First-principles data

hexagonal tungstia [#193]; r2SCAN meta-GGA; modulus of elasticity in shear 77 GPa; tensile modulus 196 GPa
trigonal Ca$_9$Sb$_3$N$_2$ [#164]; r²SCAN+rVV10; modulus of elasticity in shear 38.6 GPa; tensile modulus 92.3 GPa; Poisson's coefficient ν 0.20; density 3.61 g/cm3; modulus of hydrostatic compression 50.6 GPa; A^U 0.23
cubic MgZrAu$_2$ [#225]; r2SCAN meta-GGA; modulus of elasticity in shear 35.8 GPa; tensile modulus 98.2 GPa; Poisson's coefficient ν 0.37; density 11.3 g/cm3; modulus of hydrostatic compression 127 GPa; A^U 0.97
α-LiAlH4 [P21/c]; r2SCAN meta-GGA; modulus of elasticity in shear 10.5 GPa; tensile modulus 25.6 GPa; Poisson's coefficient ν 0.22; density 0.94 g/cm3; modulus of hydrostatic compression 14.7 GPa; A^U 0.32; vs experimental value: density 0.917 g/cm³ (monoclinic)
triclinic Ge$_3$Si$_5$B$_{20}$ [#1]; r2SCAN meta-GGA; modulus of elasticity in shear 146 GPa; tensile modulus 335 GPa
triclinic C$_{10}$H$_{15}$N$_3$O$_8$ [#1]; r²SCAN+rVV10; modulus of elasticity in shear 9.6 GPa; tensile modulus 25.6 GPa; Poisson's coefficient ν 0.33; density 1.70 g/cm3; modulus of hydrostatic compression 17.1 GPa; A^U 3.6
orthorhombic BaAu$_2$SiSe$_4$ [#23]; r²SCAN+rVV10; modulus of elasticity in shear 10.9 GPa; tensile modulus 29.6 GPa; Poisson's coefficient ν 0.36; density 6.74 g/cm3; modulus of hydrostatic compression 32.9 GPa; A^U 2.3
orthorhombic ZnAlF$_5$·2H$_2$O [#74]; r2SCAN meta-GGA; modulus of elasticity in shear 37.7 GPa; tensile modulus 96.9 GPa; Poisson's coefficient ν 0.28; density 3.08 g/cm3; modulus of hydrostatic compression 71.7 GPa; A^U 0.52
tetragonal SmB2C2 [#127]; r2SCAN meta-GGA; modulus of elasticity in shear 133 GPa; tensile modulus 321 GPa; Poisson's coefficient ν 0.21; density 6.08 g/cm3; modulus of hydrostatic compression 163 GPa; A^U 0.76
Ti4PbC3 [R-3m]; r2SCAN meta-GGA; modulus of elasticity in shear 98 GPa; tensile modulus 247 GPa
monoclinic CaCu$_2$In$_2$ [#12]; r2SCAN meta-GGA; modulus of elasticity in shear 18.7 GPa; tensile modulus 51.0 GPa; Poisson's coefficient ν 0.36; density 6.23 g/cm3; modulus of hydrostatic compression 60.6 GPa; A^U 3.4
Ba6Sn2NF [Fm-3m]; r²SCAN+rVV10; modulus of elasticity in shear 25.9 GPa; tensile modulus 62.9 GPa; Poisson's coefficient ν 0.21; density 5.48 g/cm3; modulus of hydrostatic compression 36.7 GPa; A^U 0.02
tetragonal MnPd$_9$Sn$_2$ [#123]; r2SCAN meta-GGA; modulus of elasticity in shear 50.3 GPa; tensile modulus 137 GPa; Poisson's coefficient ν 0.36; density 11.1 g/cm3; modulus of hydrostatic compression 164 GPa; A^U 1.2
RuSi4P4 [P1]; r2SCAN meta-GGA; modulus of elasticity in shear 96 GPa; tensile modulus 231 GPa
tetragonal Cr$_4$Al$_3$ [#139]; r2SCAN meta-GGA; modulus of elasticity in shear 106 GPa; tensile modulus 239 GPa; Poisson's coefficient ν 0.13; density 5.07 g/cm3; modulus of hydrostatic compression 107 GPa; A^U 0.58
cubic Mg$_2$Ag [#227]; r2SCAN meta-GGA; modulus of elasticity in shear 31.7 GPa; tensile modulus 80.5 GPa; Poisson's coefficient ν 0.27; density 4.37 g/cm3; modulus of hydrostatic compression 58.4 GPa; A^U 0.08